Computed values

We ran r²SCAN on TiS (space group P-6m2) and found that its total spin moment is 0.00 μB per formula unit. We ran r²SCAN on Fe4PdNi7 (space group Cmmm, no. 65) (remark: another spin order may be lower) and found that its total spin moment is 17.02 μB per formula unit. We ran r²SCAN on FeTh2N4 (space group I4/mmm, no. 139) and found that its total spin moment is 0.00 μB per formula unit. We ran r²SCAN on LaCu5Si (space group P21/c) and found that its total spin moment is 0.00 μB per formula unit. We ran GGA-PBE on Sc5In3 (space group P63/mcm) and found that its total spin moment is 0.00 μB per formula unit. We ran PBE+U on Sr5V2Cr3O14 (space group P1, no. 1) (remark: another spin order may be lower) and found that its total spin moment is 1.99 μB per formula unit. We ran r²SCAN on Ni3Co5Te16 (space group P2/m, no. 10) (remark: the magnetic order is undecided) and found that its total spin moment is 1.40 μB per formula unit. We ran r²SCAN on La2Ge2NH (space group Amm2, no. 38) and found that its total spin moment is 0.00 μB per formula unit. We ran HSEsol on MgAl2Se4 (space group R-3m, no. 166) and found that its total spin moment is 0.00 μB per formula unit. When U2NBiS2 (space group P-4m2) is calculated with PBEsol+SOC (remark: doubtful; another spin order may be lower), the total spin moment is 3.33 μB per formula unit. When Lu5ScIrO12 (space group P1, no. 1) is calculated with r2SCAN+D3(BJ) (remark: another spin order may be lower), the total spin moment is 3.00 μB per formula unit. When MoV3Se8 (space group C2/m, no. 12) is calculated with GGA-PBEsol (remark: another spin order may be lower), the total spin moment is 3.38 μB per formula unit. When Sr4ZnO5 (space group P2_1, no. 4) is calculated with r²SCAN, the total spin moment is 0.00 μB per formula unit. When Sr4V2O9 (space group P63/m) is calculated with PBE+U, the total spin moment is 0.00 μB per formula unit. When L10 CoPd is calculated with AM05+SOC, the total spin moment is 2.27 μB per formula unit. We ran PBEsol+SOC on Co2AlSi (space group P4/mmm, no. 123) and found that its total spin moment is 1.10 μB per formula unit. When ZrIr2Cu (space group I4/mmm) is calculated with r²SCAN, the total spin moment is 0.00 μB per formula unit. When NaReF6 (space group Fm-3m, no. 225) is calculated with GGA-PBEsol (remark: other calculations of this phase find no net moment), the total spin moment is 2.0 μB per formula unit. We ran LAK on CaCoO3 (space group Pm-3m) (remark: doubtful) and found that its total spin moment is 2.71 μB per formula unit. We ran GGA-PBE on Au2CoSn (space group P-6m2) (remark: not the ground state) and found that its total spin moment is 1.99 μB per formula unit. When Li3Cu2W4O16 (space group P1, no. 1) is calculated with r²SCAN, the total spin moment is 0.00 μB per formula unit. We ran r²SCAN on NiBi2O4 (space group P42/mbc) and found that its total spin moment is 0.00 μB per formula unit. When CuAuThTe3 (space group Cmcm, no. 63) is calculated with r2SCAN+rVV10, the total spin moment is 0.00 μB per formula unit. We ran HSEsol on NaBa15Sn8Te24 (space group P1, no. 1) and found that its total spin moment is 0.00 μB per formula unit. When RbB5C7N4 (space group P3m1, no. 156) is calculated with r²SCAN, the total spin moment is 0.00 μB per formula unit. We ran r2SCAN+rVV10 on Li2Ag8Pb5Mg5S20 (space group C2, no. 5) and found that its total spin moment is 0.00 μB per formula unit. We ran r²SCAN on NaMg4 (space group I4/m, no. 87) and found that its total spin moment is 0.00 μB per formula unit. When L10 iron palladium is calculated with vdW-DF-cx, the total spin moment is 3.20 μB per formula unit. When Sc4CoGe8 (space group Pmm2, no. 25) is calculated with GGA-PBEsol, the total spin moment is 0.00 μB per formula unit. When ScMnCo4 (space group F-43m) is calculated with GGA-PBE, the total spin moment is 9.26 μB per formula unit. We ran r²SCAN on Sr2ThIr8PbGe2Si6 (space group P4/mmm, no. 123) and found that its total spin moment is 0.00 μB per formula unit. We ran r²SCAN on LaTi4Pd2 (space group P-3m1, no. 164) and found that its total spin moment is 0.00 μB per formula unit.